Simulation summary

MgPd2In3 (Cmcm, no. 63) by DFT (r2SCAN) → unscreened Drude plasma energy 4.37 eV, lowest unscreened intraband plasma energy over electric-field directions 2.59 eV, lowest plasmon excitation energy 11.79 eV, localized surface plasmon resonance quality factor −ε1/ε2 at 633 nm 0.56, solar absorptance at zero transmittance 32 %, visible transmittance T_vis at a film thickness of 10 nm 22 %
Ni7AlSb2P2 (I4/mmm, no. 139) by DFT (r2SCAN) → unscreened Drude plasma energy 4.39 eV, lowest unscreened intraband plasma energy over electric-field directions 2.25 eV, lowest plasmon excitation energy 18.56 eV, localized surface plasmon resonance quality factor −ε1/ε2 at 633 nm 0.56, solar absorptance at zero transmittance 34 %, visible transmittance T_vis at a film thickness of 10 nm 23 %